Calculated properties

compound & space group & case & method & remark & result \\
\hline
Y5GaAl4 & P4/mmm & (101) surface, 10.5 Å film & DFT-PBEsol & - & density of electronic states g(E) within roughly 0.2 eV on either side of the Fermi level 0.721 states/eV per atom \\
Hf$_{5}$Si$_{3}$(0001)/WSi$_{2}$(110) stack & - & - & r²SCAN+rVV10 & - & interfacial work of separation 3.49 J/m^2; shortest interfacial contact distance 2.32 Å; contact potential difference Φ(Hf$_{5}$Si$_{3}$) − Φ(WSi$_{2}$) -1.19 eV \\
Pd$_{5}$TaP & P4/mmm & - & DFT-r2SCAN & - & first-neighbor distance r(Pd–P) 2.46 Å; Pd–Pd nearest-neighbor distance 2.78 Å; first-neighbor distance r(Ta–Pd) 2.78 Å \\
Sc5Ni2Te & I4/mcm & - & DFT-r2SCAN & - & N(E$_{F}$) including spin-orbit coupling 0.58 per eV per atom \\
BaTeSe$_{3}$ & P2$_{1}$/c & - & r²SCAN+rVV10 & - & C12 15.7 GPa; C13 24.0 GPa; C22 55.8 GPa; C23 21.7 GPa; C33 47.9 GPa \\
barite-type BeBaF$_{4}$ & - & - & DFT-HSE06 & - & theoretical bandgap 10.2 eV \\
AuTaHf$_{2}$ & P4/mmm & - & DFT-HSE06 & doubtful: it relaxed to a cell whose proportions differ from the given one's by over 8% & E$_{form}$ -0.2 eV atom⁻¹ \\
Al$_{2}$Te$_{2}$BrI & Cm & - & r²SCAN+D3(BJ) & - & softest optical mode frequency at q = 0 (negative if unstable) 34.57 cm^-1 \\
Al$_{2}$InLi$_{3}$S$_{6}$ & I$\bar{4}$ & same cell size and shape as Li$_{3}$InAl$_{2}$Se$_{6}$ & DFT-r2SCAN & - & softest optical mode frequency at q = 0 (negative if unstable) 60.54 cm^-1; mean clamped-ion dielectric constant 4.043; long-wavelength index of refraction (isotropic average) 2.011; double refraction (n$_{e}$ − n$_{o}$) 0.071 \\
In$_{2}$PtMg$_{6}$ & P$\bar{6}$2m & - & DFT-r2SCAN & doubtful & density of electronic states g(E) within roughly 0.2 eV on either side of the Fermi level 0.304 states/eV per atom \\
GaRbPH & P3m1 & T = 300 K & DFT-r2SCAN & - & κ$_{L}$,a 3.2 W/(m·K); lattice thermal conductivity along the b axis 3.2 W/(m·K); κ$_{L}$ along c 2.1 W/(m·K) \\
NpBiCeN$_{2}$ & I4mm & - & DFT-r2SCAN & - & real part of the dielectric constant at a wavelength of 633 nm 1.6; imaginary dielectric function ε$_{2}$(633 nm) 12 \\
Sr5Zn2Bi & I4/mcm & - & DFT-r2SCAN & - & net spin moment 0.2 μB/atom \\
LiBC & P63/mmc & - & r²SCAN+rVV10 & - & E$_{form}$ -0.5 eV atom⁻¹ \\
MnNiS$_{4}$ & C2/m & T = 300 K & r²SCAN+rVV10 & - & frequency at 50% cumulative lattice thermal conductivity for 100 nm grains 105 cm^-1; frequency at 90% cumulative lattice thermal conductivity for 100 nm grains 176 cm^-1 \\
Ti$_{2}$ZrAs & Cmcm & - & DFT-r2SCAN & - & real part of the dielectric constant at a wavelength of 633 nm 2.0; imaginary dielectric function ε$_{2}$(633 nm) 19 \\
CaMgRh2Ge2 & P4mm & - & DFT-r2SCAN & - & Fermi-level density of states 0.42 per eV per atom \\
rhombohedral KNaLiAg3P2 & R3m & using the KNaLiAu3P2 cell parameters & MS2 & - & theoretical minimum vertical band gap 0.823 eV \\
LaCa$_{8}$ & I4/mmm & - & DFT-r2SCAN & - & V$_{zz}$ at the La nucleus -1.88 ×10²¹ V/m²; (V$_{xx}$ − V$_{yy}$)/V$_{zz}$ at the La site 0.03; abs(C$_{Q}$) for La 9.36 MHz; highest ν$_{NQR}$(La) 2.01 MHz \\
VSmO$_{4}$ & I4$_{1}$/a & mobile holes (h⁺) & DFT-HSE06 & - & Seebeck coefficient (1e+18 cm⁻³ doping, 300 K) 740 μV/K; Seebeck coefficient (1e+19 cm⁻³ doping, 300 K) 541 μV/K; Seebeck coefficient (1e+20 cm⁻³ doping, 300 K) 345 μV/K; Seebeck coefficient (1e+21 cm⁻³ doping, 300 K) 162 μV/K \\
Ti$_{2}$Ta$_{2}$CN & P3m1 & - & WC & - & average volume per atom 13 Å³/atom \\
Ca$_{5}$BC$_{4}$Cl$_{3}$ & Cmcm & - & r²SCAN shifted to the HSE06 gap & - & theoretical energy difference ΔE (absorption onset minus band gap) 0.98 eV; photon energy hν at the 10 per micron onset of direct absorption 2.54 eV; direct absorption coefficient at 589 nm 0.33 per μm; ideal solar cell efficiency for a 0.5 μm thick absorber with direct absorption only 11.0 % \\
NiZnO$_{2}$ & R$\bar{3}$m & - & r²SCAN+U & - & calculated density 6.86 g cm⁻³; energy above the convex hull of competing phases 61 meV per atom \\
amorphous Si78K22 oxide & - & - & r²SCAN with HSE06's shift & a learned potential made the glass & theoretical Tauc gap 6.574 eV; real part of the refractive index at 633 nm 1.470 \\
Lu$_{2}$Ge$_{2}$O$_{7}$ & P$\bar{1}$ & - & DFT-r2SCAN & - & m$_{e}$* at 8° from the ab-plane normal 0.38 m_e; electron effective mass at 23° from [1$\bar{1}$0] 0.40 m_e; electron effective mass at 21° from [110] 0.43 m_e \\
CaO2 & Pa-3 & - & DFT-r2SCAN & - & high-frequency dielectric constant ε$_{∞}$ (r2SCAN) 3.03 \\
ZnTiMo(PO4)3 & R3c & - & r²SCAN+U & - & zinc 3d occupation number per atom 10; mean energy of the filled zinc 3d states measured from the valence band edge -6.34 eV; titanium 3d occupation number per atom 1.9; mean energy of the filled titanium 3d states measured from the valence band edge -5.63 eV; molybdenum 4d occupation number per atom 4.0; mean energy of the filled molybdenum 4d states measured from the valence band edge -2.82 eV \\
Tb$_{2}$OS$_{2}$ & P2$_{1}$/c & T = 600 K & DFT-r2SCAN & - & κ$_{L}$ ∥ a (within one 100 nm grain) 1.4 W/(m·K); κ$_{L}$ ∥ b (within one 100 nm grain) 1.8 W/(m·K); intragrain lattice thermal conductivity along c for a grain size of 100 nm 1.6 W/(m·K) \\
InGaAl4Sb6 & Pm & Pb substituting for In, 1 in 4 & MACE-MPA-0+D3(BJ) (machine-learned potential) & - & substitution energy E$_{sub}$ 0.7 eV \\
double perovskite OsCuSr$_{2}$O$_{6}$ & - & - & DFT-r2SCAN & - & d ln μ/d ln V of the magnetic moment μ -0.05; bulk modulus of elasticity 135 GPa \\
MgYLa$_{2}$O & P4/mmm & - & r²SCAN+rVV10 & - & Im ε$_{inter}$ at ħω = 3 eV 6.6; Im ε$_{inter}$ at ħω = 5 eV 3.4 \\
Nb6FePt & Pm-3 & - & DFT-r2SCAN & - & ⟨q$_{Bader}$⟩(Nb) 0.50 e; ⟨q$_{Bader}$⟩(Fe) -0.88 e; ⟨q$_{Bader}$⟩(Pt) -2.14 e \\